First-principles data

## orthorhombic strontium calcium aluminum oxide SrCaAl₄O₈ in Imm2, No. 44
r²SCAN results
lattice vibrational entropy at 50 K: 15 J/(mol K)
lattice vibrational entropy at 100 K: 60 J/(mol K)
lattice vibrational entropy at 200 K: 155 J/(mol K)
lattice vibrational entropy at 298 K: 241 J/(mol K)
lattice vibrational entropy at 600 K: 437 J/(mol K)
lattice vibrational entropy at 1000 K: 602 J/(mol K)

## Ba2Ca2As2O in I4/mmm
r2SCAN+rVV10 results
lattice vibrational entropy at 50 K: 31.5 J/(mol K)
lattice vibrational entropy at 100 K: 93.8 J/(mol K)
lattice vibrational entropy at 200 K: 189.0 J/(mol K)
lattice vibrational entropy at 298 K: 252.0 J/(mol K)
lattice vibrational entropy at 600 K: 370.3 J/(mol K)
lattice vibrational entropy at 1000 K: 458.5 J/(mol K)

## Ca2CrN3 in P-1
r²SCAN results
lattice vibrational entropy at 50 K: 4.8 J/(mol K)
lattice vibrational entropy at 100 K: 24.6 J/(mol K)
lattice vibrational entropy at 200 K: 72.0 J/(mol K)
lattice vibrational entropy at 298 K: 112.8 J/(mol K)
lattice vibrational entropy at 600 K: 201.0 J/(mol K)
lattice vibrational entropy at 1000 K: 273.6 J/(mol K)

## orthorhombic Ba₃SnTeS₄ in Cmcm, No. 63
r2SCAN+rVV10 results
lattice vibrational entropy at 50 K: 72.0 J/(mol K)
lattice vibrational entropy at 100 K: 168.3 J/(mol K)
lattice vibrational entropy at 200 K: 296.1 J/(mol K)
lattice vibrational entropy at 298 K: 378.9 J/(mol K)
lattice vibrational entropy at 600 K: 531.0 J/(mol K)
lattice vibrational entropy at 1000 K: 644.4 J/(mol K)

## Sc2Ni in Fd-3m
r²SCAN results
lattice vibrational entropy at 50 K: 11.1 J/(mol K)
lattice vibrational entropy at 100 K: 34.8 J/(mol K)
lattice vibrational entropy at 200 K: 75.0 J/(mol K)
lattice vibrational entropy at 298 K: 102.3 J/(mol K)
lattice vibrational entropy at 600 K: 153.0 J/(mol K)
lattice vibrational entropy at 1000 K: 190.8 J/(mol K)

## monoclinic MnGeO₃
r2SCAN+U results
lattice vibrational entropy at 50 K: 5.5 J/(mol K)
lattice vibrational entropy at 100 K: 23.5 J/(mol K)
lattice vibrational entropy at 200 K: 63.5 J/(mol K)
lattice vibrational entropy at 298 K: 97.0 J/(mol K)
lattice vibrational entropy at 600 K: 171.0 J/(mol K)
lattice vibrational entropy at 1000 K: 231.5 J/(mol K)

## trigonal indium sulfide In₂S in P31m, No. 157
r2SCAN+rVV10 results
lattice vibrational entropy at 50 K: 30.9 J/(mol K)
lattice vibrational entropy at 100 K: 67.2 J/(mol K)
lattice vibrational entropy at 200 K: 113.7 J/(mol K)
lattice vibrational entropy at 298 K: 142.5 J/(mol K)
lattice vibrational entropy at 600 K: 194.1 J/(mol K)
lattice vibrational entropy at 1000 K: 232.2 J/(mol K)

## orthorhombic GaTeF in Pnnm, No. 58
r2SCAN+rVV10 results
lattice vibrational entropy at 50 K: 17.7 J/(mol K)
lattice vibrational entropy at 100 K: 44.1 J/(mol K)
lattice vibrational entropy at 200 K: 83.4 J/(mol K)
lattice vibrational entropy at 298 K: 109.5 J/(mol K)
lattice vibrational entropy at 600 K: 159.3 J/(mol K)
lattice vibrational entropy at 1000 K: 196.8 J/(mol K)

## monoclinic ZnAl₂Se₂S₂ in C2, No. 5
r²SCAN results
lattice vibrational entropy at 50 K: 20.3 J/(mol K)
lattice vibrational entropy at 100 K: 63.0 J/(mol K)
lattice vibrational entropy at 200 K: 140.7 J/(mol K)
lattice vibrational entropy at 298 K: 198.8 J/(mol K)
lattice vibrational entropy at 600 K: 312.9 J/(mol K)
lattice vibrational entropy at 1000 K: 400.4 J/(mol K)

## orthorhombic ordered Zr₀.₂₅Ti₀.₇₅N in Cmmm, No. 65
r²SCAN results
lattice vibrational entropy at 50 K: 0.8 J/(mol K)
lattice vibrational entropy at 100 K: 5.8 J/(mol K)
lattice vibrational entropy at 200 K: 20.2 J/(mol K)
lattice vibrational entropy at 298 K: 33.6 J/(mol K)
lattice vibrational entropy at 600 K: 63.4 J/(mol K)
lattice vibrational entropy at 1000 K: 87.8 J/(mol K)

## CsAu3Se2 in P-3m1
r2SCAN+rVV10 results
lattice vibrational entropy at 50 K: 90.0 J/(mol K)
lattice vibrational entropy at 100 K: 163.8 J/(mol K)
lattice vibrational entropy at 200 K: 255.6 J/(mol K)
lattice vibrational entropy at 298 K: 313.2 J/(mol K)
lattice vibrational entropy at 600 K: 415.8 J/(mol K)
lattice vibrational entropy at 1000 K: 492.0 J/(mol K)

## trigonal Pr₂O₂(CN₂) in P3̄m1, No. 164
r²SCAN results
lattice vibrational entropy at 50 K: 9.8 J/(mol K)
lattice vibrational entropy at 100 K: 38.5 J/(mol K)
lattice vibrational entropy at 200 K: 97.3 J/(mol K)
lattice vibrational entropy at 298 K: 144.9 J/(mol K)
lattice vibrational entropy at 600 K: 245.7 J/(mol K)
lattice vibrational entropy at 1000 K: 327.6 J/(mol K)